r2SCAN+rVV10 gives hexagonal La(0001) grown on GaSe(0001) (P6$_{3}$/mmc) (remark: this method failed a lab check: work of separation) an interface separation energy of 1.49 J/m².
r2SCAN+rVV10 gives cubic SrPd$_{2}$(111) grown on tetragonal MoO$_{2}$(101) an interface separation energy of 2.56 J/m² and a minimum atom–atom distance between film and substrate of 2.42 Å.
r2SCAN+rVV10 predicts that fcc Pd(110) grown on orthorhombic Bi$_{2}$O$_{2}$S(021) (remark: this method failed a lab check: work of separation) has an interface separation energy of 1.63 J/m².
r2SCAN+rVV10 predicts that cubic YP(100) grown on tetragonal AuI(001) (remark: this method failed a lab check: work of separation) has an interface separation energy of 0.32 J/m².
r2SCAN+rVV10 gives rock-salt KF(100) grown on rhombohedral LiRhO$_{2}$(10-14), lattice match 2 an interface separation energy of 0.602 J/m², a minimum atom–atom distance between film and substrate of 2.17 Å and an interface dipole of -1.47 eV.
r2SCAN+rVV10 predicts that cubic TiN(100) grown on bcc V(100) has an interface separation energy of 4.77 J/m², a minimum atom–atom distance between film and substrate of 1.95 Å and a ΔΦ (TiN relative to V) of -1.06 eV.
r2SCAN+rVV10 gives ε-GaSe(0001) grown on β-ZrMo$_{2}$O$_{8}$(20-1) an interface separation energy of 0.219 J/m², a minimum atom–atom distance between film and substrate of 2.95 Å and an interface dipole of -0.244 eV.
r2SCAN+rVV10 gives cubic BAs(111)B grown on monoclinic PbTi$_{3}$O$_{7}$(001) an interface separation energy of 1.20 J/m², a minimum atom–atom distance between film and substrate of 1.36 Å and an interface dipole of 1.69 eV.
r2SCAN+rVV10 gives Fd-3m MgCu2(110) on R-3m KDyS2(10-14) (remark: this method failed a lab check: work of separation) an interface separation energy of 1.10 J/m².
r2SCAN+rVV10 gives Fd-3m MgAl2O4(111) on C2/c Ta2O5(100) an interface separation energy of 2.62 J/m², a minimum atom–atom distance between film and substrate of 1.96 Å and an interface dipole of -3.66 eV.
r2SCAN+rVV10 gives orthorhombic BaH$_{2}$(011) grown on cubic La$_{2}$O$_{3}$(110) an interface separation energy of 0.75 J/m², a minimum atom–atom distance between film and substrate of 2.35 Å and an interface dipole of 1.09 eV.
r2SCAN+rVV10 gives Pm-3m TbMg(100) on I4/mmm NbGa3(001) an interface separation energy of 3.13 J/m², a minimum atom–atom distance between film and substrate of 2.92 Å and a ΔΦ (TbMg relative to NbGa$_{3}$) of -1.77 eV.
r2SCAN+rVV10 predicts that monoclinic V$_{2}$Se$_{9}$(110) grown on orthorhombic AlInN$_{2}$(100) [wurtzite (11-20)] has an interface separation energy of 1.07 J/m², a minimum atom–atom distance between film and substrate of 1.71 Å and an interface dipole of 0.850 eV.
r2SCAN+rVV10 predicts that tetragonal ZnF$_{2}$(101) grown on wurtzite-derived Mg$_{2}$PN$_{3}$(100) has an interface separation energy of 2.10 J/m², a minimum atom–atom distance between film and substrate of 1.88 Å and an interface dipole of 2.63 eV.
r2SCAN+rVV10 gives orthorhombic CaCl$_{2}$(110) grown on monoclinic Te$_{2}$O$_{5}$(10-1) an interface separation energy of 0.49 J/m², a minimum atom–atom distance between film and substrate of 2.39 Å and an interface dipole of 0.85 eV.
r2SCAN+rVV10 predicts that orthorhombic TiGe$_{2}$(111) grown on cubic NiAl(110) has an interface separation energy of 2.17 J/m², a minimum atom–atom distance between film and substrate of 2.26 Å and a ΔΦ (TiGe$_{2}$ relative to NiAl) of -0.50 eV.
r2SCAN+rVV10 gives AgMg(110) on Ti-ended Ti2SnC(0001) (211 MAX structure) a work of interfacial separation per unit area of 3.12 J/m², an effective work of adhesion min(W$_{sep}$, 2γ_metal) of 2.18 J/m², a contact angle of 0 ° and a vertical distance across the interface of 2.42 Å.
r2SCAN+rVV10 gives P-6m2 TaN(10-10) on Im-3m V(100) an interface separation energy of 5.10 J/m², a minimum atom–atom distance between film and substrate of 1.87 Å and a ΔΦ (TaN relative to V) of 1.55 eV.
r2SCAN+rVV10 predicts that a Cu(111) coating on rutile-structured ZnF$_{2}$(100) (remark: this method failed a lab check: a work of adhesion's change between two substrates) has a work of interfacial separation per unit area of 0.54 J/m², an effective work of adhesion min(W$_{sep}$, 2γ_metal) of 0.54 J/m² and a contact angle of 135 °.
r2SCAN+rVV10 gives cubic ZnAl$_{2}$O$_{4}$(110) grown on mullite-type Bi$_{2}$Al$_{4}$O$_{9}$(100) an interface separation energy of 1.48 J/m², a minimum atom–atom distance between film and substrate of 1.85 Å and an interface dipole of 1.98 eV.
r2SCAN+rVV10 predicts that fcc Ni(100) grown on tetragonal Sr$_{2}$TiO$_{4}$(001) (remark: this method failed a lab check: work of separation) has an interface separation energy of 1.23 J/m².
r2SCAN+rVV10 gives rhombohedral Sb(0001) grown on cubic RuAl(110) an interface separation energy of 1.79 J/m², a minimum atom–atom distance between film and substrate of 2.57 Å and a ΔΦ (Sb relative to RuAl) of -0.684 eV.
r2SCAN+rVV10 gives a Hf(0001) coating on rock salt-structured MgO(110) (remark: this method failed a lab check: a work of adhesion's change between two substrates) a work of interfacial separation per unit area of 2.46 J/m², an effective work of adhesion min(W$_{sep}$, 2γ_metal) of 2.46 J/m² and a contact angle of 82 °.
r2SCAN+rVV10 gives cubic K$_{2}$SiF$_{6}$(111) grown on β-K$_{2}$SO$_{4}$(100) an interface separation energy of 0.429 J/m², a minimum atom–atom distance between film and substrate of 2.47 Å and an interface dipole of 0.138 eV.
r2SCAN+rVV10 predicts that Pnma MoO3(100) on Cmcm Gd3NbO7(100), fit 3 has an interface separation energy of 0.682 J/m², a minimum atom–atom distance between film and substrate of 2.40 Å and an interface dipole of 2.88 eV.
r2SCAN+rVV10 gives Fm-3m Ca(111) on Pmn21 Cu2CdSiSe4(010) (remark: this method failed a lab check: work of separation) an interface separation energy of 1.59 J/m².
r2SCAN+rVV10 gives Imma Zn2SnO4(101) [spinel (111)] on I41/amd TbVO4(110) an interface separation energy of 0.793 J/m², a minimum atom–atom distance between film and substrate of 1.89 Å and an interface dipole of 0.208 eV.
r2SCAN+rVV10 predicts that perovskite LaRhO$_{3}$(100) grown on cubic SnTe(110) has an interface separation energy of 1.23 J/m², a minimum atom–atom distance between film and substrate of 2.08 Å and an interface dipole of -0.315 eV.
r2SCAN+rVV10 predicts that Pd(001) on Mg2SiO4(100) (olivine structure) (remark: this method failed a lab check: a work of adhesion's change between two substrates) has a work of interfacial separation per unit area of 1.06 J/m², an effective work of adhesion min(W$_{sep}$, 2γ_metal) of 1.06 J/m² and a contact angle of 120 °.
As measured, Ni on TiO2 has a work of adhesion of 1.76 J/m² (liquid metal, sessile drop). r2SCAN+rVV10 predicts that a Ni(111) coating on TiO$_{2}$(001) (brookite type) (remark: this method failed a lab check: a work of adhesion's change between two substrates) has a work of interfacial separation per unit area of 1.48 J/m², an effective work of adhesion min(W$_{sep}$, 2γ_metal) of 1.48 J/m² and a contact angle of 114 °.
r2SCAN+rVV10 predicts that P63mc MoN(11-20) on R-3 MgTiO3(01-12) (remark: this method failed a lab check: work of separation) has an interface separation energy of 2.80 J/m².
r2SCAN+rVV10 gives a Sc(0001) coating on Ti-terminated aluminium diboride-structured TiB$_{2}$(0001) a work of interfacial separation per unit area of 3.49 J/m², an effective work of adhesion min(W$_{sep}$, 2γ_metal) of 3.00 J/m², a contact angle of 0 ° and a vertical distance across the interface of 2.62 Å.